Computed values

PBEsol+DMFT gives Zr₂NiSi (Pmma, no. 51) an electronic heat capacity coefficient of 8.300 mJ/(mol K²).
r²SCAN predicts that NiGa5 has a relative volume change upon formation from the pure elements of -11.3 %, a ΔfH of -88.8 kJ/mol, an energy above the convex hull of competing phases of 14.4 kJ/mol, a tensile modulus of 136 GPa, a bulk modulus (K) of 91 GPa and an elastic shear modulus of 55 GPa.
PBEsol+DMFT gives LaRh₂Zn₃ (P6/mmm, no. 191) an electronic heat capacity coefficient of 7.788 mJ/(mol K²).
r2SCAN+rVV10 gives Sr₄Rh (Cmmm, no. 65) an energy above the hull (EAH) of 17 meV/atom, a cohesive energy of the solid of 2.85 eV per atom, an electronic DOS g(EF) of 0.62 per eV per atom, a bare electronic specific heat coefficient γ of 7.30 mJ/(mol K²) and a density of 3.42 g/cc.
r²SCAN predicts that Pt₂PdGa (P4/mmm, no. 123) has an energy above the hull (EAH) of 33 meV/atom, a cohesive energy of the solid of 5.03 eV per atom, an electronic DOS g(EF) of 0.86 per eV per atom, a bare electronic specific heat coefficient γ of 8.08 mJ/(mol K²), a density of 15.86 g/cc and a formation energy per atom including spin-orbit coupling of -0.441 eV per atom.
PBEsol+DMFT predicts that ZrV3B8 (P6/mmm) has an electronic heat capacity coefficient of 11.26 mJ/(mol K²).
r2SCAN+rVV10 gives amorphous Si76B24 oxynitride with 40% N (remark: a learned potential made the glass) a vibrational entropy (300 K) of 1.41 k_B per atom and a vibrational zero-point energy of 114 meV/atom.
r²SCAN gives MgCoZn₁₂ (C2/m, no. 12) an energy above the hull (EAH) of 35 meV/atom, a cohesive energy of the solid of 1.76 eV per atom, an electronic DOS g(EF) of 0.24 per eV per atom, a bare electronic specific heat coefficient γ of 8.0 mJ/(mol K²) and a density of 7.23 g/cc.